First-principles data

compound, symmetry, functional, result
BiSbTe2O7, C2, HSE, unit cell volume 380.4 Å³; number of atoms in the cell 22; volume per atom 17.29 Å³
TlPS2Se2, P1, PET-MAD-S 1.6 (machine-learned potential), unit cell volume 166.0 Å³; number of atoms in the cell 6
CsPuBr6, R-3m, r²SCAN+rVV10, unit cell volume (hexagonal axes) 876.0 Å³; number of formula units Z 3
AlBi2O4F, C2/m, SevenNet-0 (machine-learned potential), unit cell volume 240.1 Å³; number of formula units Z 2